Crystal  Symmetry  System  Functional  Remark  Result  measured
In3Sn  Pmmn  -  PET-OMAD-S (machine-learned potential)  doubtful: it relaxed to a cell whose proportions differ from the given one's by over 8%  VRH shear modulus G 5.41 GPa; Hill-averaged Young's modulus 15.57 GPa; Hill-averaged Poisson ratio 0.440; isotropic aggregate VP 2.600 km s⁻¹; polycrystalline transverse sound velocity 0.854 km s⁻¹; Debye temperature ΘD from the average sound velocity 97.76 K  -
TaP2Se6  R3  -  r2SCAN+rVV10  -  theoretical bandgap energy 0.00 eV  -
Li3SrVN3  R-3  -  r2SCAN  -  Sr NQCC (absolute value) 39.7 MHz; highest-frequency Sr NQR line 6.61 MHz; principal component of the electric field gradient at the vanadium site 9.13 ×10²¹ V/m²; V quadrupolar asymmetry parameter ηQ 0.00; V NQCC (absolute value) 11.5 MHz; highest-frequency V NQR line 2.46 MHz  -
La6Ge2AsTe3  C2/m  -  r2SCAN+rVV10  -  density of states at the Fermi level 0.23 per eV per atom  -
cubic GaAs(110)/orthorhombic Bi2Al4O9(010) interface  -  -  r2SCAN+rVV10 with HSE06 band edges  -  valence band lineup (GaAs measured from Bi2Al4O9) 2.59 eV; conduction band lineup (GaAs measured from Bi2Al4O9) 0.0360 eV  -
Ba5TaN5  Pbcm  -  HSE06  -  theoretical bandgap energy 1.91 eV  -
Cu4SnPb7  P-43m  -  r2SCAN  -  atomic volume 24.8 Å³ per atom  -
PbCl2  P2_1/m  +1% equibiaxial strain in (100)  PBEsol  -  lowest optical-branch frequency at the BZ center (negative for an imaginary mode) 40.19 cm^-1  -
Co3SnO8  P6_3mc  -  r2SCAN+U shifted to the HSE06 gap  -  refractive index perpendicular to the c axis at 589 nm 3.08; nc(589 nm) 2.72  -
Ti5Mn4Ru  P4/mmm  -  r2SCAN  -  volume-normalised absorption cross-section of a small spherical particle in water over 400–700 nm 11 μm²/μm³; volume-normalised absorption cross-section of a small spherical particle in water over 700–1350 nm 6.1 μm²/μm³  -
V2FeB2  P4/mbm  -  r2SCAN  -  orbital-resolved DOS at EF for V 3d (eV⁻¹ per V atom) 0.67; orbital-resolved DOS at EF for Fe 3d (eV⁻¹ per Fe atom) 0.41; orbital-resolved DOS at EF for B 2p (eV⁻¹ per B atom) 0.079  -
Mo4Rh2Ir3  C2/m  -  r2SCAN  -  density of states at the Fermi energy including spin-orbit interaction 0.74 per eV per atom  -
Cd2Al2SiGeO8F2  C2  -2.4% uniaxial strain along [010]  PBEsol  -  theoretical minimum vertical band gap 2.713 eV  -
Pt5Ag  P4/mmm  +1.6% biaxial strain parallel to (100), zero out-of-plane strain  r2SCAN  -  density of states N(E) averaged over approximately EF ± 0.2 eV 1.374 states/eV per atom; strain energy 11.72 meV atom⁻¹; avg. in-plane stress (+ = tension) 7.146 GPa  -
HgZn15Al16O16N16  Cm  -  r2SCANh  -  theoretical bandgap energy 3.10 eV  -
CdTe  Pmmn  (001) surface, 13.8 Å film  N12  -  vacuum work function 4.10 eV  CdTe (F-43m): work function = 5.5 eV (p-type)
CsK2Sc(PO4)2  P-3m1  at T = 300 K  r2SCAN  -  cubic anharmonic force as a percentage of the harmonic force at classical thermal displacements 14  -
Y3InGe  Fmm2  -  r2SCAN  -  μ0M 0.025 T; spin polarisation P(EF) 10 %  -
SrLaZnIn  F-43m  -  MS-PBEl  -  theoretical bandgap energy 0.00 eV  -
MnSnMoO6  P4_2nm  -  r2SCAN+U shifted to the HSE06 gap  -  refractive index perpendicular to the c axis at 589 nm 2.95; nc(589 nm) 3.06  -
SrCu2O4  I4_1/a  Cl substitutional on O (Cl_O)  HSE06  -  trap level Et − Ev (+/0) 1.37 eV; trap depth Ec − Et (+/0) 0.94 eV  -
cubic SrPd2(100)/cubic LiBr(100) interface  -  -  r2SCAN+rVV10  this method failed a lab check: work of separation  work of separation 0.585 J m-2  -
CaB2S4  R-3  -  r2SCAN  -  theoretical smallest valence-to-conduction band separation at the same k-point 3.19 eV  -
CoNi4  R-3m  -  r2SCAN  -  temperature derivative of thermal pressure in the a direction at 300 K 7.5 MPa/K; temperature derivative of thermal pressure in the b direction at 300 K 7.5 MPa/K; compressive thermal stress along c per unit temperature rise in a fixed cell at 300 K 6.9 MPa/K  -